Simulation summary

formula & space group & functional & logarithmic derivative of the magnetic moment with respect to volume & K [GPa] \\
\hline
Ba3FeO5 & Fmmm & r2SCAN+U & -0.06 & 77.0 \\
Pt2CoFe2 & C2/m & r2SCAN & 0.42 & 206 \\
Zn4Rh5Ni & P4/mmm & r2SCAN & 1.01 & 199 \\
Mg14MnBi & P-6m2 & r2SCAN & 0.28 & 41.2 \\
In5Ti2Zr & I4/mmm & r2SCAN & 9.72 & 91.8 \\
Co2YLa & Amm2 & r2SCAN & 0.78 & 40.7 \\
Cr2ZrSbO8 & Cmmm & r2SCAN+U & 0.63 & 216 \\
BiPd6Cr & P4/mmm & r2SCAN & 0.50 & 154 \\
MnWNb2 & P4/mmm & r2SCAN & 2.69 & 158 \\